Computed values

At the HSE06 with spin–orbit coupling level, YCu4In [F-43m] shows a σ/τ at zero doping and T = 300 K of 9.8 ×10¹⁸ per Ω m s, a σ/τ at zero doping and T = 600 K of 16 ×10¹⁸ per Ω m s and a σ/τ at zero doping and T = 900 K of 25 ×10¹⁸ per Ω m s.

According to HSE06 with spin–orbit coupling, YInS2 [R3m] has a σ/τ at zero doping and T = 900 K of 0.0011 ×10¹⁸ per Ω m s.

At the HSE level, Ga7Te10 [R32] shows a σ/τ at zero doping and T = 900 K of 0.00065 ×10¹⁸ per Ω m s.

According to HSE06 with spin–orbit coupling, PtAu2F6 [P21/c] has an intrinsic electrical conductivity in the most conductive direction divided by the relaxation time at 900 K of 0.0036 ×10¹⁸ per Ω m s, an undoped σ/τ along the second-best conducting axis at 900 K of 0.00069 ×10¹⁸ per Ω m s and an electrical conductivity divided by relaxation time (undoped, third-best conducting axis, 900 K) of 0.00014 ×10¹⁸ per Ω m s.

At the HSE06 with spin–orbit coupling level, InAlSb2 [R3m] shows a σ/τ at zero doping and T = 600 K of 0.00035 ×10¹⁸ per Ω m s and a σ/τ at zero doping and T = 900 K of 0.016 ×10¹⁸ per Ω m s.

At the r2SCAN with spin–orbit coupling level, CuCd2GaS4 [Cm] (remark: The undoped crystal's own electrons and holes change the coefficient by 10 μV/K or more up to 10¹⁸ per cm³ at 300 K, up to 10¹⁹ at 600 K and up to 10²⁰ at 900 K, and the second set's often at heavier doping and lower temperature too. Those values, of which some even have their sign reversed, hang on the gap, and on giving electrons and holes the same relaxation time. r2SCAN usually makes a gap too narrow. HSE06 gives these bands a gap of 1.13 eV) shows an electrical conductivity divided by relaxation time (undoped, third-best conducting axis, 300 K) of 0.0078 ×10¹⁸ per Ω m s, an electrical conductivity divided by relaxation time (undoped, third-best conducting axis, 600 K) of 0.26 ×10¹⁸ per Ω m s and an electrical conductivity divided by relaxation time (undoped, third-best conducting axis, 900 K) of 0.93 ×10¹⁸ per Ω m s.

At the r2SCAN+U with spin–orbit coupling level, Li2NiO3 [C2/m] shows a σ/τ at zero doping and T = 900 K of 0.00052 ×10¹⁸ per Ω m s.

At the r2SCAN with spin–orbit coupling level, Bi2SeS2 [R-3m] (remark: The undoped crystal's own electrons and holes change the coefficient by 10 μV/K or more up to 10¹⁹ per cm³ at 600 K and up to 10²⁰ at 900 K, and the second set's often at heavier doping and lower temperature too. Those values, of which some even have their sign reversed, hang on the gap, and on giving electrons and holes the same relaxation time. r2SCAN usually makes a gap too narrow. HSE06 gives these bands a gap of 0.62 eV) shows a σ/τ at zero doping and T = 300 K of 0.00069 ×10¹⁸ per Ω m s, a σ/τ at zero doping and T = 600 K of 0.13 ×10¹⁸ per Ω m s and a σ/τ at zero doping and T = 900 K of 0.90 ×10¹⁸ per Ω m s.

According to r2SCAN with spin–orbit coupling, Sn2Te5 [C2/m] (remark: The undoped crystal's own electrons and holes change the coefficient by 10 μV/K or more up to 10¹⁸ per cm³ at 300 K, up to 10¹⁹ at 600 K and up to 10¹⁹ at 900 K, and the second set's often at heavier doping and lower temperature too. Those values hang on the gap, and on giving electrons and holes the same relaxation time. r2SCAN usually makes a gap too narrow. HSE06 gives these bands a gap of 0.32 eV) has an electrical conductivity divided by relaxation time (undoped, third-best conducting axis, 300 K) of 0.032 ×10¹⁸ per Ω m s, an electrical conductivity divided by relaxation time (undoped, third-best conducting axis, 600 K) of 0.29 ×10¹⁸ per Ω m s and an electrical conductivity divided by relaxation time (undoped, third-best conducting axis, 900 K) of 0.90 ×10¹⁸ per Ω m s.

According to HSE06 with spin–orbit coupling, Ag6SiO4(SeO4) [I41/amd] has a σ/τ at zero doping and T = 600 K of 0.0016 ×10¹⁸ per Ω m s and a σ/τ at zero doping and T = 900 K of 0.039 ×10¹⁸ per Ω m s.

At the r2SCAN with spin–orbit coupling level, SrCa2BN3 [P4/mmm] (remark: The undoped crystal's own electrons and holes change the coefficient by 10 μV/K or more up to 10¹⁹ per cm³ at 600 K and up to 10¹⁹ at 900 K, and the second set's often at heavier doping and lower temperature too. Those values, of which some even have their sign reversed, hang on the gap, and on giving electrons and holes the same relaxation time. r2SCAN usually makes a gap too narrow. HSE06 gives these bands a gap of 0.87 eV) shows a σ/τ at zero doping and T = 300 K of 0.00027 ×10¹⁸ per Ω m s, a σ/τ at zero doping and T = 600 K of 0.063 ×10¹⁸ per Ω m s and a σ/τ at zero doping and T = 900 K of 0.47 ×10¹⁸ per Ω m s.

At the r2SCAN with spin–orbit coupling level, Rh3InSnSe2 [R-3m] (remark: The undoped crystal's own electrons and holes change the coefficient by 10 μV/K or more up to 10²⁰ per cm³ at 300 K, up to 10²¹ at 600 K and up to 10²¹ at 900 K, and the second set's often at heavier doping and lower temperature too. Those values, of which some even have their sign reversed, hang on the overlap, and on giving electrons and holes the same relaxation time. r2SCAN can close a real gap. HSE06 gives these bands no gap) shows a σ/τ at zero doping and T = 300 K of 59 ×10¹⁸ per Ω m s, a σ/τ at zero doping and T = 600 K of 64 ×10¹⁸ per Ω m s and a σ/τ at zero doping and T = 900 K of 72 ×10¹⁸ per Ω m s.